Calculated properties

Ge2Pd2Sm (#139) | r²SCAN | Cv (T = 50 K): 51.0 J/(mol K) | Cv (T = 100 K): 91.5 J/(mol K) | Cv (T = 200 K): 114.0 J/(mol K) | Cv (T = 298 K): 120.0 J/(mol K) | Cv (T = 600 K): 123.5 J/(mol K) | Cv (T = 1000 K): 124.5 J/(mol K)
TiRuIrAl (F-43m) | r²SCAN | Cv (T = 50 K): 13.2 J/(mol K) | Cv (T = 100 K): 44.8 J/(mol K) | Cv (T = 200 K): 78.0 J/(mol K) | Cv (T = 298 K): 88.8 J/(mol K) | Cv (T = 600 K): 96.8 J/(mol K) | Cv (T = 1000 K): 98.8 J/(mol K)
Tl2MnGeTe4 (I-42m) | r2SCAN+rVV10 | Cv (T = 50 K): 120.8 J/(mol K) | Cv (T = 100 K): 165.6 J/(mol K) | Cv (T = 200 K): 188.8 J/(mol K) | Cv (T = 298 K): 194.4 J/(mol K) | Cv (T = 600 K): 198.4 J/(mol K) | Cv (T = 1000 K): 199.2 J/(mol K)
TaFeTe<sub>3</sub> (P2<sub>1</sub>/m) | r2SCAN+rVV10 | Cv (T = 50 K): 50.5 J/(mol K) | Cv (T = 100 K): 91.5 J/(mol K) | Cv (T = 200 K): 114.5 J/(mol K) | Cv (T = 298 K): 120.0 J/(mol K) | Cv (T = 600 K): 123.5 J/(mol K) | Cv (T = 1000 K): 124.5 J/(mol K)
Fe<sub>6</sub>O<sub>7</sub>F<sub>5</sub> (C2) | r2SCAN+U | Cv (T = 50 K): 38 J/(mol K) | Cv (T = 100 K): 137 J/(mol K) | Cv (T = 200 K): 283 J/(mol K) | Cv (T = 298 K): 353 J/(mol K) | Cv (T = 600 K): 419 J/(mol K) | Cv (T = 1000 K): 437 J/(mol K)
PdSe<sub>2</sub> (P2<sub>1</sub>/c) | r2SCAN+rVV10 | Cv (T = 50 K): 24.0 J/(mol K) | Cv (T = 100 K): 48.6 J/(mol K) | Cv (T = 200 K): 66.0 J/(mol K) | Cv (T = 298 K): 70.5 J/(mol K) | Cv (T = 600 K): 73.8 J/(mol K) | Cv (T = 1000 K): 74.4 J/(mol K)
BaCa2Se3 (P-3m1) | r2SCAN+rVV10 | Cv (T = 50 K): 56.4 J/(mol K) | Cv (T = 100 K): 109.8 J/(mol K) | Cv (T = 200 K): 138.0 J/(mol K) | Cv (T = 298 K): 144.0 J/(mol K) | Cv (T = 600 K): 148.2 J/(mol K) | Cv (T = 1000 K): 149.4 J/(mol K)
AlFeF<sub>6</sub> (R-3) | r2SCAN+U | Cv (T = 50 K): 18.4 J/(mol K) | Cv (T = 100 K): 62.4 J/(mol K) | Cv (T = 200 K): 124.8 J/(mol K) | Cv (T = 298 K): 156.0 J/(mol K) | Cv (T = 600 K): 186.4 J/(mol K) | Cv (T = 1000 K): 194.4 J/(mol K)
La<sub>6</sub>Sb<sub>4</sub>O<sub>12</sub>Te<sub>3</sub> (Fd-3m) | r²SCAN | Cv (T = 50 K): 160 J/(mol K) | Cv (T = 100 K): 310 J/(mol K) | Cv (T = 200 K): 470 J/(mol K) | Cv (T = 298 K): 538 J/(mol K) | Cv (T = 600 K): 600 J/(mol K) | Cv (T = 1000 K): 615 J/(mol K)
Th3P4-type Zr<sub>3</sub>N<sub>4</sub> | r²SCAN | Cv (T = 50 K): 14.0 J/(mol K) | Cv (T = 100 K): 46.9 J/(mol K) | Cv (T = 200 K): 101.5 J/(mol K) | Cv (T = 298 K): 131.6 J/(mol K) | Cv (T = 600 K): 161.7 J/(mol K) | Cv (T = 1000 K): 169.4 J/(mol K)
Rb<sub>3</sub>PS<sub>4</sub> (Pnma) | r2SCAN+rVV10 | Cv (T = 50 K): 80.8 J/(mol K) | Cv (T = 100 K): 127.2 J/(mol K) | Cv (T = 200 K): 164.8 J/(mol K) | Cv (T = 298 K): 180.0 J/(mol K) | Cv (T = 600 K): 193.6 J/(mol K) | Cv (T = 1000 K): 197.6 J/(mol K)
KSb4F13 (I-4) | r²SCAN | Cv (T = 50 K): 126 J/(mol K) | Cv (T = 100 K): 238 J/(mol K) | Cv (T = 200 K): 346 J/(mol K) | Cv (T = 298 K): 392 J/(mol K) | Cv (T = 600 K): 432 J/(mol K) | Cv (T = 1000 K): 443 J/(mol K)
TiF<sub>4</sub> (Pnma) | r2SCAN+rVV10 | Cv (T = 50 K): 23.0 J/(mol K) | Cv (T = 100 K): 52.0 J/(mol K) | Cv (T = 200 K): 84.0 J/(mol K) | Cv (T = 298 K): 100.0 J/(mol K) | Cv (T = 600 K): 116.5 J/(mol K) | Cv (T = 1000 K): 121.5 J/(mol K) [experimental value: heat capacity 114.3 J/(mol K) (298.15 K)]
Mg2Sn3O8 (P63mc) | r²SCAN | Cv (T = 50 K): 27 J/(mol K) | Cv (T = 100 K): 82 J/(mol K) | Cv (T = 200 K): 183 J/(mol K) | Cv (T = 298 K): 242 J/(mol K) | Cv (T = 600 K): 299 J/(mol K) | Cv (T = 1000 K): 315 J/(mol K)
Ag<sub>2</sub>SiTe<sub>3</sub> (Cmc2<sub>1</sub>) | r2SCAN+rVV10 | Cv (T = 50 K): 73.8 J/(mol K) | Cv (T = 100 K): 111.0 J/(mol K) | Cv (T = 200 K): 135.0 J/(mol K) | Cv (T = 298 K): 142.2 J/(mol K) | Cv (T = 600 K): 147.6 J/(mol K) | Cv (T = 1000 K): 148.8 J/(mol K)
MnV(PO4)2F2 (P-1) | r2SCAN+U | Cv (T = 50 K): 29 J/(mol K) | Cv (T = 100 K): 87 J/(mol K) | Cv (T = 200 K): 178 J/(mol K) | Cv (T = 298 K): 232 J/(mol K) | Cv (T = 600 K): 305 J/(mol K) | Cv (T = 1000 K): 332 J/(mol K)
LiBaF3 (Pm-3m) | r²SCAN | Cv (T = 50 K): 21.5 J/(mol K) | Cv (T = 100 K): 56.0 J/(mol K) | Cv (T = 200 K): 95.0 J/(mol K) | Cv (T = 298 K): 109.0 J/(mol K) | Cv (T = 600 K): 120.5 J/(mol K) | Cv (T = 1000 K): 123.0 J/(mol K)
Pt<sub>2</sub>S<sub>3</sub> (R-3m) | r2SCAN+rVV10 | Cv (T = 50 K): 23.0 J/(mol K) | Cv (T = 100 K): 56.5 J/(mol K) | Cv (T = 200 K): 96.5 J/(mol K) | Cv (T = 298 K): 110.5 J/(mol K) | Cv (T = 600 K): 121.0 J/(mol K) | Cv (T = 1000 K): 123.5 J/(mol K)
WNiO<sub>4</sub> (C2/m) | r2SCAN+U | Cv (T = 50 K): 15.6 J/(mol K) | Cv (T = 100 K): 46.8 J/(mol K) | Cv (T = 200 K): 88.8 J/(mol K) | Cv (T = 298 K): 110.4 J/(mol K) | Cv (T = 600 K): 136.2 J/(mol K) | Cv (T = 1000 K): 144.0 J/(mol K) [experimental value: WNiO4 (P2/c): heat capacity 29.1 cal/(mol K)]
ScFeTeO<sub>6</sub> (P4<sub>2</sub>nm) | r2SCAN+U | Cv (T = 50 K): 14.4 J/(mol K) | Cv (T = 100 K): 55.8 J/(mol K) | Cv (T = 200 K): 125.1 J/(mol K) | Cv (T = 298 K): 164.7 J/(mol K) | Cv (T = 600 K): 206.1 J/(mol K) | Cv (T = 1000 K): 216.9 J/(mol K)
CuAgBa<sub>4</sub>O<sub>6</sub> (Cmcm) | r²SCAN | Cv (T = 50 K): 77 J/(mol K) | Cv (T = 100 K): 155 J/(mol K) | Cv (T = 200 K): 232 J/(mol K) | Cv (T = 298 K): 262 J/(mol K) | Cv (T = 600 K): 289 J/(mol K) | Cv (T = 1000 K): 295 J/(mol K)
Ca3MoO6 (R-3) | r²SCAN | Cv (T = 50 K): 21 J/(mol K) | Cv (T = 100 K): 74 J/(mol K) | Cv (T = 200 K): 155 J/(mol K) | Cv (T = 298 K): 195 J/(mol K) | Cv (T = 600 K): 233 J/(mol K) | Cv (T = 1000 K): 243 J/(mol K)
Zn2Sn3O8 (C2/m) | r²SCAN | Cv (T = 50 K): 38 J/(mol K) | Cv (T = 100 K): 98 J/(mol K) | Cv (T = 200 K): 192 J/(mol K) | Cv (T = 298 K): 247 J/(mol K) | Cv (T = 600 K): 300 J/(mol K) | Cv (T = 1000 K): 316 J/(mol K)
Pb<sub>3</sub>O<sub>3</sub>H<sub>2</sub>I<sub>2</sub> (C2/m) | r²SCAN | Cv (T = 50 K): 98 J/(mol K) | Cv (T = 100 K): 141 J/(mol K) | Cv (T = 200 K): 186 J/(mol K) | Cv (T = 298 K): 206 J/(mol K) | Cv (T = 600 K): 225 J/(mol K) | Cv (T = 1000 K): 232 J/(mol K)
Ba2FeAs2O6 (C2/m) | r2SCAN+U | Cv (T = 50 K): 64 J/(mol K) | Cv (T = 100 K): 133 J/(mol K) | Cv (T = 200 K): 197 J/(mol K) | Cv (T = 298 K): 228 J/(mol K) | Cv (T = 600 K): 260 J/(mol K) | Cv (T = 1000 K): 268 J/(mol K)
Heusler SnZrCo<sub>2</sub> (Fm-3m) | r²SCAN | Cv (T = 50 K): 21.6 J/(mol K) | Cv (T = 100 K): 61.2 J/(mol K) | Cv (T = 200 K): 87.2 J/(mol K) | Cv (T = 298 K): 94.0 J/(mol K) | Cv (T = 600 K): 98.4 J/(mol K) | Cv (T = 1000 K): 99.2 J/(mol K)
EuI2 (Pnma) | r2SCAN+rVV10 | Cv (T = 50 K): 51.0 J/(mol K) | Cv (T = 100 K): 67.2 J/(mol K) | Cv (T = 200 K): 72.9 J/(mol K) | Cv (T = 298 K): 73.8 J/(mol K) | Cv (T = 600 K): 74.7 J/(mol K) | Cv (T = 1000 K): 74.7 J/(mol K)
Ga2GeS (I-42d) | r²SCAN | Cv (T = 50 K): 26.4 J/(mol K) | Cv (T = 100 K): 56.8 J/(mol K) | Cv (T = 200 K): 84.0 J/(mol K) | Cv (T = 298 K): 92.0 J/(mol K) | Cv (T = 600 K): 97.6 J/(mol K) | Cv (T = 1000 K): 99.2 J/(mol K)
arsenopyrite-type FeAsSe | r²SCAN | Cv (T = 50 K): 9.3 J/(mol K) | Cv (T = 100 K): 34.5 J/(mol K) | Cv (T = 200 K): 59.7 J/(mol K) | Cv (T = 298 K): 67.2 J/(mol K) | Cv (T = 600 K): 72.9 J/(mol K) | Cv (T = 1000 K): 74.1 J/(mol K)
ZnHgMg<sub>2</sub>S<sub>4</sub> (I-42m) | r²SCAN | Cv (T = 50 K): 50.4 J/(mol K) | Cv (T = 100 K): 101.6 J/(mol K) | Cv (T = 200 K): 159.2 J/(mol K) | Cv (T = 298 K): 179.2 J/(mol K) | Cv (T = 600 K): 194.4 J/(mol K) | Cv (T = 1000 K): 197.6 J/(mol K)
HgTm (Pm-3m) | r²SCAN | Cv (T = 50 K): 35.4 J/(mol K) | Cv (T = 100 K): 45.4 J/(mol K) | Cv (T = 200 K): 48.6 J/(mol K) | Cv (T = 298 K): 49.4 J/(mol K) | Cv (T = 600 K): 49.8 J/(mol K) | Cv (T = 1000 K): 49.8 J/(mol K)
SnY<sub>2</sub>Se<sub>4</sub> (C2/m) | r2SCAN+rVV10 | Cv (T = 50 K): 75.6 J/(mol K) | Cv (T = 100 K): 133.0 J/(mol K) | Cv (T = 200 K): 162.4 J/(mol K) | Cv (T = 298 K): 168.7 J/(mol K) | Cv (T = 600 K): 172.9 J/(mol K) | Cv (T = 1000 K): 174.3 J/(mol K)